| Compound | Space group | System | Theory | Result |
|---|---|---|---|---|
| PbAl2ZrO6 | #164 | - | PBEsol | lowest zone-center optical phonon frequency (negative if imaginary) 51.91 cm-1 |
| Sr3PbH2 | #63 | - | ωB97X | computed direct band gap 3.861 eV |
| HgZn2SSe2 | #119 | - | PBEsol | direction-averaged hole mass mh (harmonic mean) 0.130 m_0; isotropic shear modulus μ (Hill approximation) 23.26 GPa; VRH-averaged elastic modulus E 62.28 GPa; elastic stiffness c11 101.5 GPa; elastic stiffness c12 35.11 GPa |
| HfZrTi2Ni4Si4 | #8 | +1.6% uniaxial strain parallel to [100] | PBEsol | V/N 14 A^3/atom |